First-principles data

According to r2SCAN+rVV10, I4/mmm OsAl2(001) on I213 Hg3S2Cl2(100) has a work of separation of 2.15 J/m^2, a shortest distance across the interface of 2.23 Å and an interface dipole Δ of -1.47 eV. According to r2SCAN+rVV10, CoSi(100) [P2₁3] on a BaZrN₂(001) [P4/nmm] substrate (remark: this method failed a lab check: work of separation) has a work of separation of 2.08 J/m^2. According to r2SCAN+rVV10, Ti₃AlN(110) [Pm3̄m] on a HfO₂(100) [P4₂/nmc] substrate, coincidence cell 2 (remark: this method failed a lab check: work of separation) has a work of separation of 2.75 J/m^2. According to r2SCAN+rVV10, Fm-3m Ni(110) on F-43m AlSb(110) (remark: this method failed a lab check: work of separation) has a work of separation of 3.06 J/m^2. According to r2SCAN+rVV10, LaTe(100) [Fm3̄m] on a ZrO₂(111) [Fm3̄m] substrate (remark: this method failed a lab check: work of separation) has a work of separation of 0.78 J/m^2. At the r2SCAN+rVV10 level, Cu₂O(110) [Pn3̄m] on a BN(0001) [P6₃/mmc] substrate shows a work of separation of 0.649 J/m^2 and a shortest distance across the interface of 2.09 Å. According to r2SCAN+rVV10, Fm-3m LaSe(100) on Fm-3m PbSe(100) (remark: this method failed a lab check: work of separation) has a work of separation of 1.05 J/m^2. According to r2SCAN+rVV10, ZrB₂(0001) [P6/mmm] on an Au(111) [Fm3̄m] substrate, coincidence cell 4 has a work of separation of 4.02 J/m^2, a shortest distance across the interface of 2.73 Å and a contact potential Vc of -0.500 eV. At the r2SCAN+rVV10 level, P6/mmm TaB2(10-12) on I4/mmm Bi2O2Se(101) (remark: this method failed a lab check: work of separation) shows a work of separation of 2.50 J/m^2. At the r2SCAN+rVV10 level, Ba₂In₂O₅(100) [Ima2] on a CaCl₂(010) [Pnnm] substrate shows a work of separation of 1.24 J/m^2, a shortest distance across the interface of 2.13 Å and an interface dipole Δ of -0.993 eV. At the r2SCAN+rVV10 level, W(110) on top of Zr-terminated 211 MAX-type Zr₂SnC(0001) shows a work of separation of 4.68 J/m^2, an adhesion energy Wad (capped at twice the metal's surface energy) of 4.68 J/m^2, a contact angle of 78.7 degrees and a metal–substrate distance of 2.56 Å. According to r2SCAN+rVV10, BN(110) [F4̄3m] on a Ba₃GeO(010) [Pnma] substrate has a work of separation of 1.11 J/m^2, a shortest distance across the interface of 1.42 Å and an interface dipole Δ of 2.05 eV. At the r2SCAN+rVV10 level, Pt₃Si(101̄) [C2/m] on a TiC(100) [Fm3̄m] substrate shows a work of separation of 2.63 J/m^2, a shortest distance across the interface of 1.88 Å and a contact potential Vc of 0.519 eV. According to r2SCAN+rVV10, Im-3m Na(110) on Fm-3m Co2FeGa(100), fit 4 has a work of separation of 1.17 J/m^2, a shortest distance across the interface of 2.82 Å and a contact potential Vc of -1.26 eV. According to r2SCAN+rVV10, Fm-3m Al(111) on C2/m CoGe(100) has a work of separation of 2.73 J/m^2, a shortest distance across the interface of 2.43 Å and a contact potential Vc of -0.67 eV. At the r2SCAN+rVV10 level, CaWO₄(001) [I4₁/a] on a Li₃As(0001) [P6₃/mmc] substrate shows a work of separation of 0.667 J/m^2, a shortest distance across the interface of 1.87 Å and an interface dipole Δ of 0.449 eV. At the r2SCAN+rVV10 level, Cmcm Pd3Te2(110) on P-3m1 BaMg2Sb2(0001) (remark: this method failed a lab check: work of separation) shows a work of separation of 1.23 J/m^2. According to r2SCAN+rVV10, CrB₄(001) [Pnnm] on a CaZn₂As₂(0001) [P3̄m1] substrate (remark: this method failed a lab check: work of separation) has a work of separation of 1.72 J/m^2. According to r2SCAN+rVV10, ScRh₃(100) [Pm3̄m] on a LaSe(100) [Fm3̄m] substrate has a work of separation of 2.85 J/m^2, a shortest distance across the interface of 2.51 Å and a contact potential Vc of 2.63 eV. At the r2SCAN+rVV10 level, CuPd(110) on top of CuAl2-type Ni₂B(101) shows a work of separation of 3.85 J/m^2, an adhesion energy Wad (capped at twice the metal's surface energy) of 3.85 J/m^2, a contact angle of 14 degrees and a metal–substrate distance of 1.83 Å. At the r2SCAN+rVV10 level, Nb₃Ge(100) [Pm3̄n] on a ZrO₂(001) [P4₂/nmc] substrate (remark: this method failed a lab check: work of separation) shows a work of separation of 2.40 J/m^2. At the r2SCAN+rVV10 level, CuAlO₂(011̄2) [R3̄m] on a BaMgF₄(010) [Cmc2₁] substrate shows a work of separation of 0.92 J/m^2, a shortest distance across the interface of 1.94 Å and an interface dipole Δ of 1.41 eV. At the r2SCAN+rVV10 level, TlCl(100) [Pm3̄m] on a WO₃(001) [P4/nmm] substrate shows a work of separation of 0.299 J/m^2, a shortest distance across the interface of 3.33 Å and an interface dipole Δ of -1.42 eV. At the r2SCAN+rVV10 level, Bi₂Se₃O₁₀(100) [C2/c] on a Sb₂S₃(101) [Pnma] substrate shows a work of separation of 0.34 J/m^2, a shortest distance across the interface of 2.70 Å and an interface dipole Δ of 0.80 eV. At the r2SCAN+rVV10 level, Fm-3m Au(111) on F-43m GaSb(111)A (remark: this method failed a lab check: work of separation) shows a work of separation of 1.19 J/m^2. At the r2SCAN+rVV10 level, Fm-3m LaH2(111) on Fd-3m HfMo2(111) shows a work of separation of 2.41 J/m^2, a shortest distance across the interface of 1.89 Å and a contact potential Vc of -2.20 eV. According to r2SCAN+rVV10, ZrS(001) [P4/nmm] on a MgO(100) [Fm3̄m] substrate (remark: this method failed a lab check: work of separation) has a work of separation of 0.451 J/m^2. At the r2SCAN+rVV10 level, I41/a CaZnF4(101) on P-3m1 BaMg2Bi2(10-11) shows a work of separation of 1.09 J/m^2, a shortest distance across the interface of 1.94 Å and an interface dipole Δ of 0.295 eV. At the r2SCAN+rVV10 level, Ir(001) on top of rutile-type SnO₂(100) (remark: this method failed a lab check: a work of adhesion's change between two substrates) shows a work of separation of 2.29 J/m^2, an adhesion energy Wad (capped at twice the metal's surface energy) of 2.29 J/m^2 and a contact angle of 111 degrees. According to r2SCAN+rVV10, ZrSiO₄(100) [I4₁/amd] on an InGaO₃(0001) [P6₃/mmc] substrate has a work of separation of 1.08 J/m^2, a shortest distance across the interface of 2.10 Å and an interface dipole Δ of 1.40 eV. At the r2SCAN+rVV10 level, Co(100) [Fm3̄m] on a HfN(100) [Fm3̄m] substrate shows a work of separation of 3.01 J/m^2, a shortest distance across the interface of 2.13 Å and a contact potential Vc of 2.18 eV. According to r2SCAN+rVV10, Ni(111) [Fm3̄m] on a MoP(101̄1) [P6̄m2] substrate has a work of separation of 4.21 J/m^2, a shortest distance across the interface of 2.25 Å and a contact potential Vc of 0.60 eV.